First-principles data

Formula & Space group & Functional & Result \\
\hline
RbRuBrCl6 & P1 & r²SCAN+rVV10 & ⟨V_Bader⟩(Rb) 27.2 Å³; ⟨V_Bader⟩(Ru) 12.5 Å³; ⟨V_Bader⟩(Br) 31.6 Å³; ⟨V_Bader⟩(Cl) 29.1 Å³ \\
Fr3PaSe8 & I-42m & r²SCAN+rVV10 & ⟨V_Bader⟩(Fr) 43.7 Å³; ⟨V_Bader⟩(Pa) 19.4 Å³; ⟨V_Bader⟩(Se) 36.4 Å³ \\
La8P3Se4S & R-3m & r²SCAN+rVV10 & ⟨V_Bader⟩(La) 22.9 Å³; ⟨V_Bader⟩(P) 31.8 Å³; ⟨V_Bader⟩(Se) 33.4 Å³; ⟨V_Bader⟩(S) 29.0 Å³ \\
Sr6In5Al & Cmmm & DFT (r2SCAN) & ⟨V_Bader⟩(Sr) 21.8 Å³; ⟨V_Bader⟩(In) 44.4 Å³; ⟨V_Bader⟩(Al) 42.2 Å³ \\
ScNiIr2B & P4/mmm & DFT (r2SCAN) & ⟨V_Bader⟩(Sc) 9.7 Å³; ⟨V_Bader⟩(Ni) 11.9 Å³; ⟨V_Bader⟩(Ir) 19.2 Å³; ⟨V_Bader⟩(B) 6.0 Å³ \\
LaIrAuSn2 & P4/nmm & DFT (r2SCAN) & ⟨V_Bader⟩(La) 23.2 Å³; ⟨V_Bader⟩(Ir) 26.4 Å³; ⟨V_Bader⟩(Au) 25.2 Å³; ⟨V_Bader⟩(Sn) 20.5 Å³ \\
SrNi(CO3)2 & R-3 & r²SCAN+U & ⟨V_Bader⟩(Sr) 16.8 Å³; ⟨V_Bader⟩(Ni) 8.9 Å³; ⟨V_Bader⟩(C) 3.2 Å³; ⟨V_Bader⟩(O) 13.6 Å³ \\
Zr2ON2 & Pnma & DFT (r2SCAN) & ⟨V_Bader⟩(Zr) 10.3 Å³; ⟨V_Bader⟩(O) 11.6 Å³; ⟨V_Bader⟩(N) 12.1 Å³ \\
La2Co3IrAs4 & P-4m2 & DFT (r2SCAN) & ⟨V_Bader⟩(La) 19.8 Å³; ⟨V_Bader⟩(Co) 12.9 Å³; ⟨V_Bader⟩(Ir) 20.5 Å³; ⟨V_Bader⟩(As) 18.2 Å³ \\
Sr8TlIn2 & C2/m & DFT (r2SCAN) & ⟨V_Bader⟩(Sr) 28.2 Å³; ⟨V_Bader⟩(Tl) 79.2 Å³; ⟨V_Bader⟩(In) 75.0 Å³ \\
Ti4GeSb7 & Pm & DFT (r2SCAN) & ⟨V_Bader⟩(Ti) 11.6 Å³; ⟨V_Bader⟩(Ge) 20.3 Å³; ⟨V_Bader⟩(Sb) 26.8 Å³ \\
AgRhO3 & R-3 & DFT (r2SCAN) & ⟨V_Bader⟩(Ag) 16.1 Å³; ⟨V_Bader⟩(Rh) 10.6 Å³; ⟨V_Bader⟩(O) 11.4 Å³ \\
LaNiRuAs2 & P4/nmm & DFT (r2SCAN) & ⟨V_Bader⟩(La) 20.2 Å³; ⟨V_Bader⟩(Ni) 13.2 Å³; ⟨V_Bader⟩(Ru) 17.9 Å³; ⟨V_Bader⟩(As) 18.4 Å³ \\
SrCa7Mn5Ti3O22 & P1 & r²SCAN+U & ⟨V_Bader⟩(Sr) 15.6 Å³; ⟨V_Bader⟩(Ca) 11.7 Å³; ⟨V_Bader⟩(Mn) 8.4 Å³; ⟨V_Bader⟩(Ti) 7.2 Å³; ⟨V_Bader⟩(O) 13.0 Å³ \\
VMnRuAl & P4mm & DFT (r2SCAN) & ⟨V_Bader⟩(V) 10.5 Å³; ⟨V_Bader⟩(Mn) 14.5 Å³; ⟨V_Bader⟩(Ru) 21.4 Å³; ⟨V_Bader⟩(Al) 7.7 Å³ \\
LaAu4Ge & Cmcm & DFT (r2SCAN) & ⟨V_Bader⟩(La) 20.6 Å³; ⟨V_Bader⟩(Au) 21.9 Å³; ⟨V_Bader⟩(Ge) 15.9 Å³ \\
Ba2Mg2Bi2Sb & C2/m & r²SCAN+rVV10 & ⟨V_Bader⟩(Ba) 31.4 Å³; ⟨V_Bader⟩(Mg) 8.2 Å³; ⟨V_Bader⟩(Bi) 57.7 Å³; ⟨V_Bader⟩(Sb) 53.1 Å³ \\
Nb5Al2C3 & R-3m & DFT (r2SCAN) & ⟨V_Bader⟩(Nb) 13.9 Å³; ⟨V_Bader⟩(Al) 17.9 Å³; ⟨V_Bader⟩(C) 11.1 Å³ \\
Ca3PtIn3Si2 & P-62m & DFT (r2SCAN) & ⟨V_Bader⟩(Ca) 14.0 Å³; ⟨V_Bader⟩(Pt) 28.8 Å³; ⟨V_Bader⟩(In) 23.4 Å³; ⟨V_Bader⟩(Si) 30.7 Å³ \\
KTl2BS3 & P2_1/m & r²SCAN+rVV10 & ⟨V_Bader⟩(K) 20.6 Å³; ⟨V_Bader⟩(Tl) 29.7 Å³; ⟨V_Bader⟩(B) 4.3 Å³; ⟨V_Bader⟩(S) 29.6 Å³ \\
CsRb2K(TeO3)2 & P321 & DFT (r2SCAN) & ⟨V_Bader⟩(Cs) 36.3 Å³; ⟨V_Bader⟩(Rb) 28.3 Å³; ⟨V_Bader⟩(K) 19.4 Å³; ⟨V_Bader⟩(Te) 27.4 Å³; ⟨V_Bader⟩(O) 19.4 Å³ \\
Pt2B & P2_1/c & DFT (r2SCAN) & ⟨V_Bader⟩(Pt) 16.4 Å³; ⟨V_Bader⟩(B) 6.0 Å³ \\
TlTeF5 & Pnma & r²SCAN+rVV10 & ⟨V_Bader⟩(Tl) 27.1 Å³; ⟨V_Bader⟩(Te) 15.5 Å³; ⟨V_Bader⟩(F) 14.6 Å³ \\
Sc6Ge2PS3 & C2/m & DFT (r2SCAN) & ⟨V_Bader⟩(Sc) 11.0 Å³; ⟨V_Bader⟩(Ge) 28.9 Å³; ⟨V_Bader⟩(P) 27.3 Å³; ⟨V_Bader⟩(S) 26.1 Å³ \\